Calculations on olivine FePO4 (Pnma) (double counting: following, bands: pbesol, kelvin: 600) with PBEsol+DMFT at 600 K yield a magnetic ions' share of the states at the poorer edge of that gap of 42 %.